Simulation summary

Calculations on Zr2IrPdCu2Al2 (P-4m2) with r2SCAN yield a Zr 4d PDOS per atom integrated over occupied states of 3.2, an E_F-referenced center of mass of the occupied Zr 4d partial DOS of -2.77 eV, an Ir 5d PDOS per atom integrated over occupied states of 8.0, an E_F-referenced center of mass of the occupied Ir 5d partial DOS of -3.16 eV, a Pd 4d PDOS per atom integrated over occupied states of 9.2 and an E_F-referenced center of mass of the occupied Pd 4d partial DOS of -3.87 eV.

Calculations on Bi2FeO6 (P4_2/mnm) with r2SCAN+U (remark: has imaginary modes; without LO-TO splitting) yield a highest phonon wavenumber at q = 0 (without LO–TO splitting) of 587 cm⁻¹.